[r²SCAN] SnInCa4N2 in Amm2: L* = 74, colour parameter a* = 1, CIELAB b* = 8, chroma (C*_ab) = 9
[r²SCAN+rVV10] Bi2Pt2Ba in I4/mmm: L* = 75, colour parameter a* = 4, CIELAB b* = 9, chroma (C*_ab) = 10
[r²SCAN] VLaSi in P4/nmm: L* = 74, colour parameter a* = 4, CIELAB b* = 0.00, chroma (C*_ab) = 4
[r²SCAN] tungsten mononitride in Pnma: L* = 80, colour parameter a* = 2, CIELAB b* = 6, chroma (C*_ab) = 6
[r²SCAN] SrCoPdAl5 in Imm2: L* = 77, colour parameter a* = 0.00, CIELAB b* = 1, chroma (C*_ab) = 1
[r²SCAN] Co2TiZr in P4/mmm: L* = 75, colour parameter a* = 1, CIELAB b* = -3, chroma (C*_ab) = 4
[r²SCAN] Ti2SiAs3 in P-4m2: L* = 79, colour parameter a* = -1, CIELAB b* = 0.00, chroma (C*_ab) = 1
[r²SCAN] PdMgEr in P-62m: L* = 83, colour parameter a* = -4, CIELAB b* = 10, chroma (C*_ab) = 11
[r²SCAN] IrNiLaGe2 in I-4m2: L* = 73, colour parameter a* = 1, CIELAB b* = -2, chroma (C*_ab) = 3
[r²SCAN] Ti2Pd3Zn in P4mm: L* = 74, colour parameter a* = 1, CIELAB b* = -2, chroma (C*_ab) = 2
[r²SCAN] InIr4Sb12 in Im-3: L* = 78, colour parameter a* = -4, CIELAB b* = 0.00, chroma (C*_ab) = 4
[r²SCAN] LaAu3Zn9 in C2/m: L* = 85, colour parameter a* = 0.00, CIELAB b* = 4, chroma (C*_ab) = 4
[r²SCAN] Zn4Au2Y3 in C2/m: L* = 82, colour parameter a* = -4, CIELAB b* = 20, chroma (C*_ab) = 21
[r²SCAN] Ca2AgIn5 in I4/mmm: L* = 93, colour parameter a* = -1, CIELAB b* = 1, chroma (C*_ab) = 1
[r²SCAN] InPdSm in P-62m: L* = 76, colour parameter a* = -4
[r²SCAN] Au3PtMg4 in P4/mmm: L* = 93, colour parameter a* = 0.00, CIELAB b* = 2, chroma (C*_ab) = 2
[r²SCAN] Rh5BaAs2 in Immm: L* = 80, colour parameter a* = 1, CIELAB b* = 2, chroma (C*_ab) = 3
[r²SCAN] Co2Mn4GeSi in P-4m2: L* = 79, colour parameter a* = 1, CIELAB b* = 2, chroma (C*_ab) = 2
[r²SCAN] Sc8CO3N3 in R-3m: L* = 58, colour parameter a* = -2, CIELAB b* = 17, chroma (C*_ab) = 17
[r²SCAN] Sc7In in Fm-3m: L* = 77, colour parameter a* = 3, CIELAB b* = 10, chroma (C*_ab) = 10
[r²SCAN+rVV10] Mo3CsTe3 in P63/m: L* = 68, colour parameter a* = 0.00, CIELAB b* = -3, chroma (C*_ab) = 3
[r²SCAN+rVV10] Ho2Sb5 in P21/m: L* = 78, colour parameter a* = 0.00, CIELAB b* = 0.00, chroma (C*_ab) = 0.00
[r²SCAN+rVV10] Sn2PbSe3 in P-3m1: L* = 82, colour parameter a* = 0.00, CIELAB b* = -4, chroma (C*_ab) = 4
[r²SCAN] Bi2Ni3Se2 in R-3m: L* = 81, colour parameter a* = 0.00, CIELAB b* = 2, chroma (C*_ab) = 2